RbVOBr$_{2}$Cl$_{2}$ (space group C2, monoclinic) by SOGGA -> formation energy -1.52 eV per atom